Computed values

According to DFT (r2SCAN), VB/InAlAs<sub>2</sub> (001) has an interfacial energy per unit area (γ<sub>int</sub>) of 2.17 J/m2. At the DFT (r2SCAN) level, Er/InAlP<sub>2</sub> (001) shows an interfacial energy per unit area (γ<sub>int</sub>) of -2.62 J/m2. At the DFT (r2SCAN) level, ErSb/4H-SiC (000-1) shows an interfacial energy per unit area (γ<sub>int</sub>) of 1.66 J/m2. According to DFT (r2SCAN), TaPd<sub>3</sub>/InGaAs<sub>2</sub> (001) has an interfacial energy per unit area (γ<sub>int</sub>) of 0.47 J/m2.